Calculated properties

We ran HSE06 on RbKPtC2 (P-3m1) and found that its calculated band gap is 1.76 eV.

When Ti2RuCu (P4mm) is calculated with PBEsol, the elastic constant C33 is 245.6 GPa, the elastic constant C44 is 82.49 GPa, the Drude plasma energy (mean over directions) is 4.078 eV, the Drude plasma energy (in the basal plane) is 3.911 eV, the Drude plasma energy (along c) is 4.393 eV and the resistivity times mean free path, ρλ (mean over directions) is 9.761 10⁻¹⁶ Ω m².

When Al$_{2}$Cu$_{4}$Pd (R$\bar{3}$m, rhombohedral) is calculated with r²SCAN, from the optical spectrum, the plasma energy of the free electrons is 8.35 eV.

We ran vdW-DF-cx on O$_{9}$Pb$_{3}$Ti$_{2}$Zr (P4mm, tetragonal) and found that its calculated widest gap near the Fermi level is 1.885 eV and its calculated gap between filled and empty levels is 1.885 eV.